Calculated properties

## Na<sub>2</sub>Ba<sub>2</sub>BiSb in P-4m2
PBE0 results
unit cell volume: 506.2 Å³
number of formula units Z: 2

## ZnHg<sub>3</sub>Te<sub>4</sub> in R3m
MACE-MPA-0 (machine-learned potential) results
unit cell volume (hexagonal axes): 844.2 Å³
number of formula units Z: 3